Simulation summary

compound	symmetry	method	result
In8P7As	F-43m	PBEsol	unit cell volume 1646 Å³; number of formula units Z 4
tetragonal KLi2VO4	I-42m	r2SCAN	unit-cell volume (Z = 2) 198.9 Å³; volume per atom 12.43 Å³
tetragonal LaIn6	P4/nbm	r2SCAN	unit cell volume (Z = 2) 383.1 Å³
rhombohedral ScGa(BO3)2	R-3	HSE06	volume of the unit cell (hexagonal axes) 278.4 Å³; number of atoms in the cell 30
Ac4AsS3	C2/m	r2SCAN	unit cell volume 474.1 Å³; number of formula units Z 2; volume per atom 29.63 Å³
AlB2-type TaB2	P6/mmm	PBE	unit cell volume 27.65 Å³; number of atoms in the cell 3
orthorhombic Zr3Fe3SnSi5	Immm	PBE	unit cell volume (Z = 4) 721.9 Å³
orthorhombic SrCaZr2O6	Cmmm	r2SCAN+D3(BJ)-ATM	volume of the conventional unit cell 270.0 Å³; number of formula units Z 2